Computed values

compound & space group & functional & result \\
\hline
hexagonal VAlY3S7 & No. 173 & r²SCAN & one-dimensional r.m.s. amplitude of vibration of yttrium atoms at 298 K 0.089 Å; one-dimensional r.m.s. amplitude of vibration of aluminum atoms at 298 K 0.086 Å; one-dimensional r.m.s. amplitude of vibration of vanadium atoms at 298 K 0.078 Å; one-dimensional r.m.s. amplitude of vibration of sulfur atoms at 298 K 0.086 Å \\
cubic TaFrN2 & No. 227 & r2SCAN+SOC & spin-splitting energy ΔE (VB) 0.00 meV; α (VB spin splitting) 0.00 eV Å; conduction-electron spin splitting 0.00 meV; conduction-band spin-splitting constant α 0.00 eV Å \\
orthorhombic NpCuKS3 & No. 63 & r²SCAN & effective density of states in the valence band at 300 K 2e+20 cm⁻³; splitting between the top valence band and the next same-spin band 0.01 eV; energy separation between the spin-up and spin-down valence-band maxima 0.26 eV \\
monoclinic AgSi2Bi3 & No. 9 & r²SCAN & mean separation ⟨d⟩ between bismuth and its 4 closest neighbors 2.747 Å \\